Calculated properties

| Formula | Symmetry | Theory | Formation energy [eV/atom] |
|---|---|---|---|
| wurtz-stannite Cu₂MgSiSe₄ | - | DFT (r2SCAN) | -0.64 |
| orthorhombic AgPt₃ | Pmmm, #47 | DFT (r2SCAN) | 0.02 |
| Ba5V5O14 | P1 | r²SCAN+U | -2.87 |
| orthorhombic MgCoSi₂ | Cmcm, #63 | DFT (r2SCAN) | -0.29 |
| monoclinic Li₃TaO₄ | P2/c, #13 | r²SCAN+rVV10 | -2.74 |
| La2Ir4CuP3 | P-4m2 | DFT (r2SCAN) | -0.97 |
| tetragonal Sr₂Pt₃InGa₄ | P-4m2, #115 | DFT (r2SCAN) | -0.81 |
| Bi7AlSi8O28 | P1 | B3LYP | -2.29 |